DFT results

With r²SCAN, we obtain for strontium diboride in P6/mmm a density of 4.327 g/cm³, a mean distance to the nearest neighbour of 2.248 Å, a lattice constant a of 3.309 Å, a lattice constant c of 4.422 Å and a mean distance from the B site to its 3 nearest neighbours of 1.910 Å. Calculations on Li5Mn4O10 in P1 with r2SCAN+U yield a density of 4.11 g/cm³ and an energy above competing phases of 47 meV/atom. Calculations on YMn6Ge2 in I4/mmm with r2SCAN+rVV10 yield a density of 6.29 g/cm³, an energy above competing phases of 21 meV/atom, a cohesive energy of 4.01 eV/atom and a states at Fermi level of 0.54 per eV per atom. Calculations on ordered LiZnAs$_{0.25}$P$_{0.75}$ in P$\bar{4}$3m with GGA-PBEsol yield a density of 4.044 g/cm³, a mean distance to the nearest neighbour of 2.471 Å, a lattice constant a of 5.725 Å, a mean distance from P to its 8 nearest neighbours of 2.469 Å and a mean distance from As to its 8 nearest neighbours of 2.510 Å. Calculations on scandium manganese silicide (Sc$_{3}$MnSi$_{3}$) in C2/m with GGA-PBE yield a density of 3.78 g/cm³, an energy above competing phases of 6 meV/atom, a cohesive energy of 5.02 eV/atom and a states at Fermi level of 0.64 per eV per atom. With GGA-PBE, we obtain for La$_{2}$NiO$_{3}$F$_{2}$ in Cccm a density of 6.46 g/cm³, an energy above competing phases of 176 meV/atom and a cohesive energy of 6.03 eV/atom. Calculations on yttrium monohydride in P$\bar{3}$m1 with GGA-PBEsol yield a density of 4.42 g/cm³ and a states at Fermi level of 0.27 per eV per atom. Calculations on LaCN$_{2}$ in R$\bar{3}$m with r2SCAN+rVV10 yield a density of 4.57 g/cm³, an energy above competing phases of 257 meV/atom, a cohesive energy of 6.18 eV/atom and a states at Fermi level of 0.46 per eV per atom.